First-principles data

r2SCAN+U+rVV10 gives KMgMnBr₆ (potassium magnesium manganese bromide) (P3̄1c) a formation energy relative to the convex hull of 77 meV/atom, a DOS(E_F) of 0.77 per eV per atom, a band-structure Sommerfeld coefficient γ_band of 16.29 mJ/(mol K²) and a volumetric mass density of 3.57 g/cm3. r²SCAN predicts that intermetallic Y₅FeAu₂ (Pbam) has a formation energy relative to the convex hull of 141 meV/atom, a cohesion energy of 4.41 eV per atom, a DOS(E_F) of 0.86 per eV per atom, a band-structure Sommerfeld coefficient γ_band of 16.16 mJ/(mol K²), a volumetric mass density of 7.31 g/cm3 and a heat of formation with spin-orbit effects included of -0.418 eV per atom. r²SCAN gives La7NiRh4 (Cm) a formation energy relative to the convex hull of 31 meV/atom, a cohesion energy of 5.09 eV per atom, a DOS(E_F) of 0.66 per eV per atom, a band-structure Sommerfeld coefficient γ_band of 18.7 mJ/(mol K²) and a volumetric mass density of 7.25 g/cm3. r²SCAN predicts that ZrPdGe (zirconium palladium germanide) (Pnma) has a formation energy relative to the convex hull of 0.0 meV/atom, a cohesion energy of 5.51 eV per atom, a DOS(E_F) of 0.06 per eV per atom, a band-structure Sommerfeld coefficient γ_band of 0.45 mJ/(mol K²) and a volumetric mass density of 8.73 g/cm3. r²SCAN predicts that HfCrFe (Imma) has a formation energy relative to the convex hull of 93 meV/atom, a cohesion energy of 4.87 eV per atom, a DOS(E_F) of 0.66 per eV per atom, a band-structure Sommerfeld coefficient γ_band of 4.65 mJ/(mol K²), a volumetric mass density of 10.57 g/cm3 and a heat of formation with spin-orbit effects included of -0.039 eV per atom. r²SCAN predicts that Nb2VGa2 (P4/mbm) has a formation energy relative to the convex hull of 51 meV/atom, a cohesion energy of 4.99 eV per atom, a DOS(E_F) of 0.44 per eV per atom, a band-structure Sommerfeld coefficient γ_band of 5.20 mJ/(mol K²) and a volumetric mass density of 7.82 g/cm3. r²SCAN gives HfCu₄Si₂ (hafnium copper silicide) (P4₂/mnm) a formation energy relative to the convex hull of 0.0 meV/atom, a cohesion energy of 4.80 eV per atom, a DOS(E_F) of 0.32 per eV per atom, a band-structure Sommerfeld coefficient γ_band of 5.39 mJ/(mol K²), a volumetric mass density of 8.74 g/cm3 and a heat of formation with spin-orbit effects included of -0.331 eV per atom. r²SCAN gives intermetallic TiTaRh (Cmcm) a formation energy relative to the convex hull of 53 meV/atom, a cohesion energy of 6.54 eV per atom, a DOS(E_F) of 0.85 per eV per atom, a band-structure Sommerfeld coefficient γ_band of 6.03 mJ/(mol K²), a volumetric mass density of 11.57 g/cm3 and a heat of formation with spin-orbit effects included of -0.513 eV per atom. r²SCAN predicts that intermetallic YPd₃Zn₂ (P6/mmm) has a formation energy relative to the convex hull of 62 meV/atom, a cohesion energy of 3.91 eV per atom, a DOS(E_F) of 0.42 per eV per atom, a band-structure Sommerfeld coefficient γ_band of 5.94 mJ/(mol K²) and a volumetric mass density of 8.64 g/cm3. r²SCAN predicts that intermetallic La₆MgGa (I4/mmm) has a formation energy relative to the convex hull of 33 meV/atom, a cohesion energy of 3.71 eV per atom, a DOS(E_F) of 0.82 per eV per atom, a band-structure Sommerfeld coefficient γ_band of 15.36 mJ/(mol K²) and a volumetric mass density of 5.69 g/cm3. r²SCAN predicts that La2Pd4AuAl3 (P-4m2) has a formation energy relative to the convex hull of 84 meV/atom, a cohesion energy of 4.68 eV per atom, a DOS(E_F) of 0.54 per eV per atom, a band-structure Sommerfeld coefficient γ_band of 12.7 mJ/(mol K²), a volumetric mass density of 8.16 g/cm3 and a heat of formation with spin-orbit effects included of -0.832 eV per atom. r²SCAN gives ZnCr₅Se₈ (zinc chromium selenide) (F4̄3m) a formation energy relative to the convex hull of 27 meV/atom, a cohesion energy of 3.62 eV per atom, a DOS(E_F) of 0.40 per eV per atom, a band-structure Sommerfeld coefficient γ_band of 13.3 mJ/(mol K²) and a volumetric mass density of 5.38 g/cm3. r²SCAN gives intermetallic CaLa₃Ni₈ (R3m) a formation energy relative to the convex hull of 17 meV/atom, a cohesion energy of 4.49 eV per atom, a DOS(E_F) of 0.59 per eV per atom, a band-structure Sommerfeld coefficient γ_band of 16.8 mJ/(mol K²) and a volumetric mass density of 8.05 g/cm3. r²SCAN predicts that CaIr₂Zn₂B (calcium iridium zinc boride) (P4/mmm) has a formation energy relative to the convex hull of 38 meV/atom, a cohesion energy of 4.76 eV per atom, a DOS(E_F) of 0.31 per eV per atom, a band-structure Sommerfeld coefficient γ_band of 4.38 mJ/(mol K²), a volumetric mass density of 9.86 g/cm3 and a heat of formation with spin-orbit effects included of -0.502 eV per atom. r²SCAN gives intermetallic Zr₆AuBi (Pm3̄) a formation energy relative to the convex hull of 18 meV/atom, a cohesion energy of 5.31 eV per atom, a DOS(E_F) of 0.62 per eV per atom, a band-structure Sommerfeld coefficient γ_band of 11.60 mJ/(mol K²), a volumetric mass density of 9.03 g/cm3 and a heat of formation with spin-orbit effects included of -0.329 eV per atom. r²SCAN predicts that intermetallic YIn₅ (Cmmm) has a formation energy relative to the convex hull of 76 meV/atom, a cohesion energy of 2.96 eV per atom, a DOS(E_F) of 0.47 per eV per atom, a band-structure Sommerfeld coefficient γ_band of 6.72 mJ/(mol K²) and a volumetric mass density of 7.30 g/cm3.